AuHg₂ intermetallic (P6₃/mmc, no. 194) was studied in r2SCAN+rVV10, where its conventional cell volume equals 125.9 Å³ and its number of atoms in the cell equals 6.
hcp rhenium was studied in DFT (PBEsol), where its conventional cell volume (2 atoms) equals 29.11 Å³ and its volume per atom equals 14.56 Å³.
Within SevenNet-l3i5 (machine-learned potential), ordered Cu₂CaSi₀.₅Ge₀.₅S₄ (Amm2, no. 38) is found to have a unit-cell volume of 648.4 Å³ and a number of atoms in the cell of 32.
Zr₂TiC₂ (zirconium titanium carbide) (P-3m1, no. 164) was studied in r2SCAN+rVV10, where its volume of the unit cell equals 71.65 Å³, its number of atoms in the cell equals 5 and its volume per atom equals 14.33 Å³.
Within DFT (r2SCAN), Mn₃Fe₄ intermetallic (R3m, no. 160) (remark: not the ground state; doubtful) is found to have a cell volume (hexagonal axes) of 280.2 Å³ and a number of formula units Z of 3.
Within DFT (r2SCAN), Zn₃BeS₄ (zinc beryllium sulfide) (I-42m, no. 121) is found to have a conventional cell volume of 290.9 Å³ and a number of atoms in the cell of 16.
Within DFT (PBEsol), Ba2TiPbO6 (P4/mmm) is found to have a unit cell volume of 140.4 Å³, a number of formula units Z of 1 and a volume per atom of 14.04 Å³.
Within DFT (r2SCAN), TcK₆As₃O (P6₃mc, no. 186) is found to have a unit cell volume (22 atoms) of 648.3 Å³ and a volume per atom of 29.47 Å³.
Within CHGNet 0.3.0 (machine-learned potential), Zr3CN2 (Immm) is found to have a cell volume of 150.6 Å³, a number of atoms in the cell of 12 and a volume per atom of 12.55 Å³.
Within DFT (r2SCAN), SrSnTe₂ (strontium tin telluride) (Pmn2₁, no. 31) is found to have a volume of the unit cell (8 atoms) of 286.0 Å³.
RbF (rubidium fluoride) (F-43m, no. 216) was studied in RPBE, where its cell volume (8 atoms) equals 264.2 Å³.
Within MACE-MPA-0 (machine-learned potential), Zr₅Al₃ intermetallic (Fmmm, no. 69) is found to have a cell volume (Z = 4) of 649.1 Å³.
Within MACE-MPA-0 (machine-learned potential), CaAuAs (calcium gold arsenide) (P-6m2, no. 187) is found to have a unit-cell volume of 69.14 Å³, a number of formula units Z of 1 and a volume per atom of 23.05 Å³.
Within PET-OMAD-S (machine-learned potential), ordered Ba₀.₅Ca₀.₅CuGa (P-3m1, no. 164) is found to have a unit-cell volume of 133.8 Å³ and a number of atoms in the cell of 6.
ordered GaP₀.₈₇₅As₀.₁₂₅ (F-43m, no. 216) was studied in vdW-DF3-opt2, where its unit-cell volume (64 atoms) equals 1326 Å³.
Within DFT (r2SCAN), Hf3ZnC2 (P63/mmc) is found to have a conventional cell volume of 181.0 Å³ and a number of formula units Z of 2.
Within HISS, La₄PtPd₃ intermetallic (Pmm2, no. 25) is found to have a unit cell volume of 207.5 Å³ and a number of formula units Z of 1.
CsCl-type AlPt was studied in DFT (r2SCAN), where its unit-cell volume equals 28.82 Å³ and its number of formula units Z equals 1.
Ba₃Mo₄O₁₂ (barium molybdenum oxide) (Im-3m, no. 229) was studied in r2SCAN+rVV10, where its cell volume V equals 503.5 Å³ and its number of formula units Z equals 2.
Within DFT (PBEsol), CSi₉ (I-4m2, no. 119) is found to have a unit cell volume of 355.5 Å³ and a number of atoms in the cell of 20.
Rb₃RhF₇ (rubidium rhodium fluoride) (Cm, no. 8) was studied in DFT (r2SCAN), where its unit cell volume (22 atoms) equals 420.2 Å³ and its volume per atom equals 19.10 Å³.
Cu₃Ag₃P₂S₈ (P1, no. 1) was studied in hybrid DFT (HSE06), where its cell volume equals 313.9 Å³ and its number of formula units Z equals 1.
Within MACE-MPA-0 (machine-learned potential), RbBr (F-43m) is found to have a volume of the unit cell of 467.9 Å³, a number of formula units Z of 4 and a volume per atom of 58.49 Å³.
Within DFT (PBEsol), Cu3Co4Ni5 (Pmm2) is found to have a unit cell volume of 127.5 Å³, a number of formula units Z of 1 and a volume per atom of 10.63 Å³.
CoOsBe₄ intermetallic (P321, no. 150) was studied in DFT (r2SCAN), where its conventional cell volume (Z = 3) equals 178.6 Å³.
ScSb₃Se₆ (R-3m, no. 166) was studied in rev-vdW-DF2, where its volume of the conventional unit cell (hexagonal axes, Z = 6) equals 1591 Å³.
Within r2SCAN+rVV10, HfGaAs₂F (P-6m2, no. 187) is found to have a unit cell volume (Z = 1) of 101.2 Å³.
ordered Hf₀.₅Zr₀.₅WAg (Imma, no. 74) was studied in PET-OMat-S (machine-learned potential), where its volume of the unit cell equals 439.3 Å³ and its number of atoms in the cell equals 24.
FeGa2S4 (P-3m1) was studied in vdW-DF-cx, where its unit cell volume equals 129.2 Å³, its number of atoms in the cell equals 7 and its volume per atom equals 18.46 Å³.
Within MACE-MPA-0 (machine-learned potential), CoFe3N4 (Fmm2) is found to have a unit-cell volume (32 atoms) of 310.3 Å³.
Within PET-MAD-S 1.6 (machine-learned potential), zinc-blende mercuric selenide is found to have a cell volume V of 238.5 Å³ and a number of atoms in the cell of 8.
RbCaNi₄As₄ (rubidium calcium nickel arsenide) (P4/mmm, no. 123) was studied in DFT (PBE), where its volume of the conventional unit cell (Z = 1) equals 192.6 Å³.